DFT results

crystal  space group  functional  remark  result
SiO<sub>2</sub>  #122  r²SCAN  -  conventional cell volume 178.9 Å³; number of formula units Z 4
GeSi<sub>2</sub>  #141  GFN1-xTB (tight binding)  -  cell volume 273.6 Å³; number of atoms in the cell 12
CrSe  #194  MACE-MPA-0 (machine-learned potential)  -  cell volume (Z = 2) 76.48 Å³
TaRuCu<sub>2</sub>  #139  PET-MAD-S 1.6 (machine-learned potential)  -  unit cell volume 108.9 Å³; number of atoms in the cell 8
VO<sub>2</sub>(IO<sub>3</sub>)  #9  r²SCAN+rVV10  -  unit-cell volume 379.7 Å³; number of atoms in the cell 28
BP  #194  DFT-LDA  -  volume of the unit cell (4 atoms) 61.96 Å³; volume per atom 15.49 Å³
Sn<sub>7</sub>Si<sub>5</sub>  #156  GGA-PBEsol  -  cell volume V (12 atoms) 335.5 Å³
AuCuBi<sub>2</sub>O<sub>2</sub>Se<sub>2</sub>  #115  GGA-PBEsol  -  conventional cell volume (Z = 1) 141.9 Å³; volume per atom 17.73 Å³
FeCrSiO<sub>5</sub>  #15  PBE+U  -  unit-cell volume (Z = 4) 364.2 Å³
Cu<sub>2</sub>InGaSe<sub>2</sub>Te<sub>2</sub>  #5  GGA-PBEsol  -  cell volume 407.3 Å³; number of formula units Z 2
CaLaRhCo  #38  MACE-MPA-0 (machine-learned potential)  doubtful: it relaxed to a cell whose proportions differ from the given one's by over 8%  volume of the unit cell (Z = 2) 189.4 Å³; volume per atom 23.67 Å³
Na<sub>2</sub>CuNiF<sub>6</sub>  #99  PBE+U  -  unit-cell volume 127.7 Å³; number of formula units Z 1